Computed values

When tetragonal GdB<sub>4</sub> [P4/mbm] is calculated with r2SCAN meta-GGA, the atomic volume is 10.3 Å³ per atom.
We ran optB86b-vdW on B27 TiSi (+0.5% biaxial strain in the (001) plane) and found that its atomic volume is 14.9 Å³ per atom.